DFT results

| Compound | Symmetry | Method | Result |
|---|---|---|---|
| UAg2Rb3Cl9 | No. 12 | r2SCAN+U | density-of-states mass of conduction electrons 4.4 m_e; conduction band effective density of states N_c at 300 K 2.3e+20 cm⁻³; CB1–CB2 separation within the CBM spin channel 0.06 eV; energy offset to the CBM of the other spin channel 1.01 eV; effective mass of a hole (m*_h) 1.8 m_e; density of states effective mass of holes 1.6 m_e |
| Pa2PbNa2O7 | No. 44 | r2SCAN meta-GGA | density-of-states mass of conduction electrons 15 m_e; conduction band effective density of states N_c at 300 K 1.4e+21 cm⁻³; ΔE to next CB 0.00 eV; effective mass of a hole (m*_h) 1.4 m_e; density of states effective mass of holes 4.1 m_e; effective DOS N_v (T = 300 K) 2.1e+20 cm⁻³ |